DFT results

| Compound | Symmetry | Functional | Result |
|---|---|---|---|
| NbHf2Ge2 | P4/mbm | r²SCAN | cell volume V 180.1 Å³; number of atoms in the cell 10 |
| PuPa3O8 | Pm-3m | r2SCAN+U | cell volume V 162.8 Å³; number of atoms in the cell 12; volume per atom 13.57 Å³ |
| zinc(II) selenide | P63/mmc | r2SCAN+D3(BJ) | cell volume V 74.49 Å³; number of atoms in the cell 4 |
| AlAuAg2Sc4 | R-3m | GGA-PBEsol | cell volume V (hexagonal axes) 460.7 Å³; number of atoms in the cell 24 |
| Ag2Mg2Ba | I4/mmm | LDA | cell volume V (Z = 2) 242.3 Å³; volume per atom 24.23 Å³ |
| HfBa2O4 | I4/mmm | GGA-PBEsol | cell volume V (Z = 2) 228.0 Å³ |
| Pd4ZrTi2Ge2Si2 | Immm | r²SCAN | cell volume V (Z = 2) 344.2 Å³ |
| Sn2Hf | I4/mcm | r²SCAN | cell volume V (Z = 4) 310.7 Å³; volume per atom 25.89 Å³ |
| AlCuScLi | F-43m | MS2 | cell volume V 240.7 Å³; number of formula units Z 4; volume per atom 15.04 Å³ |
| MgO | Fm-3m | PET-OMat-S (machine-learned potential) | cell volume V (Z = 4) 77.13 Å³ |
| Fe3Pt2Pd3Ni4 | P2/m | PET-OMat-S (machine-learned potential) | cell volume V 158.2 Å³; number of formula units Z 1; volume per atom 13.19 Å³ |
| TiO | P-6m2 | HSE | cell volume V 18.90 Å³; number of formula units Z 1 |
| Li4Ge4AsP3 | R3m | PET-OMat-S (machine-learned potential) | cell volume V (hexagonal axes) 688.0 Å³; number of formula units Z 3; volume per atom 19.11 Å³ |
| SnCe3C | Pm-3m | r2SCAN+rVV10 | cell volume V (Z = 1) 123.8 Å³ |
| Sn4Ni4AuAg | Pm | SevenNet-l3i5 (machine-learned potential) | cell volume V 174.2 Å³; number of atoms in the cell 10 |
| In3Sb3P4As2 | Cm | PET-OMAD-S (machine-learned potential) | cell volume V (24 atoms) 648.2 Å³ |